Simulation summary

cubic BiTi4S8 in F-43m, cubic; r²SCAN; magnetisation μ_0M: 0.12 T; spin polarization ratio at the Fermi level: 100 %
rhombohedral Rb2LiGa3F12 in R-3m, rhombohedral; HSE06; calculated VBM–CBM gap: 7.9 eV
monoclinic La2O2(SO4) in C2/c, monoclinic, N_O center, site 8f at 0.09 0.37 0.79, in the growth that favours it most; r2SCAN with HSE06 band edges; E_form (E_F at midgap): 1.94 eV
R-3m RbSmO2(10-14) on Pnma CsPbBr3(010); r2SCAN+rVV10; work of separation: 0.580 J m⁻²; closest atomic contact across the interface: 2.17 Å; interface dipole potential step ΔV: -1.84 eV
triclinic Hg2CdO2(SO4) in P-1, triclinic; r²SCAN; E_hull: 0.0 meV per atom; E_coh: 3.31 eV per atom; calculated density: 7.21 g/cm3; ΔE_f with SOC: -1.112 eV per atom
CdZnTe2 in R3m, In on Cd's site; HSE06; charge-state transition level (0/+) referenced to the VBM: 1.67 eV; charge-state transition level (0/+) under the CBM: 0.01 eV
tetragonal Sr2MgAg7 in P-4m2, tetragonal; r²SCAN; elastic shear modulus: 12.2 GPa; Young modulus: 34.0 GPa; transverse contraction ratio: 0.39; calculated density: 6.78 g/cm3; bulk modulus: 51.5 GPa; A_U: 1.3
tetragonal La2MgCoBi in P4/mmm, tetragonal; r2SCAN+rVV10; N(E_F) including spin-orbit coupling: 0.46 per eV per atom
junction between Si0.65625Ge0.3125Sn0.03125 and Si on a (001) Si0.75Ge0.25 substrate; HSE06+SOC; conduction band step from Si0.65625Ge0.3125Sn0.03125 to Si: -0.246 eV; valence band step from Si to Si0.65625Ge0.3125Sn0.03125: 0.320 eV; calculated energy gap of Si0.65625Ge0.3125Sn0.03125: 0.887 eV; calculated energy gap of Si: 0.961 eV
triclinic CsCuMnBr6 in P1, triclinic; r2SCAN+U+rVV10; formation enthalpy: -1.0 eV per atom
weberite-type Sm3TaO7 in C2221, orthorhombic, at 300 K; r²SCAN; a-axis phonon thermal conductivity κ_ph: 2.3 W/m-K; κ_L,b: 2.7 W/m-K; LTC along the c-axis: 4.3 W/m-K
rhombohedral Sr5Al9 in R-3m, rhombohedral; r²SCAN; percent expansion of the a axis for 1% volume expansion: 0.33; percentage lattice strain Δc/c at 1% volume dilatation: 0.34
m-MgB12C2; r²SCAN; bandgap pressure coefficient α_P: 1.1 meV/GPa; calculated bandgap volume deformation potential α_V: -0.27 eV; calculated a_V (lowest direct gap): -0.40 eV; bulk modulus: 236 GPa
trigonal MoTeSe in P-3m1, trigonal; r2SCAN+rVV10; elastic shear modulus: 32 GPa; Young modulus: 77 GPa
monoclinic Sr7Os4O19 in C2/m, monoclinic; r²SCAN; stiffness matrix element C11: 183 GPa; stiffness matrix element C12: 69.8 GPa; stiffness matrix element C13: 71.5 GPa; stiffness matrix element C22: 187 GPa; stiffness matrix element C23: 84.8 GPa; stiffness matrix element C33: 202 GPa
orthorhombic Ca5Ga6O14 in Cmc21, orthorhombic, at 600 K; r²SCAN; cutoff frequency for 50% of the phonon heat transport in 100 nm grains: 55 cm^-1; cutoff frequency for 90% of the phonon heat transport in 100 nm grains: 281 cm^-1
monoclinic ZrWTe4 in C2/m, monoclinic; r2SCAN+rVV10; calculated density: 7.59 g/cm3; formation energy ΔE_cp relative to the most competing phases: 100 meV per atom; E_coh: 4.55 eV per atom; DOS(E_F): 0.28 per eV per atom
monoclinic Ti4CoNiAl5 in Pm, monoclinic, -3% biaxial strain in the (010) plane; r²SCAN; longest Ni–X distance (X = first-shell neighbor): 2.548 Å; strain perpendicular to the (010) plane: 2.708 %
monoclinic Cs2TeF7 in C2/c, monoclinic; r²SCAN; formation enthalpy: -2.5 eV per atom
CuGa2Se4 in P-42m; r²SCAN; imaginary part of the dielectric constant due to interband transitions at 3 eV: 2.2; imaginary part of the dielectric constant due to interband transitions at 5 eV: 9.0
tetragonal Mg4ZnCu3 in P4/mmm, tetragonal; PET-MAD-S 1.6 (machine-learned potential); formation enthalpy: -0.1 eV per atom
orthorhombic KRhUS3 in Cmcm, orthorhombic; r²SCAN; N(E_F) including spin-orbit coupling: 0.39 per eV per atom
trigonal NaCaLaCl6 in P-31c, trigonal; HSE06; calculated minimum direct band gap: 6.31 eV; bandgap calculated with spin–orbit coupling (SOC): 6.09 eV
orthorhombic Ag2SO4 in Fddd, (001) surface, ending in 2 O over Ag2S; r²SCAN; depth of empty surface states below the conduction band minimum: 0.14 eV; tensile surface stress τ averaged over in-plane directions: 1.9 N/m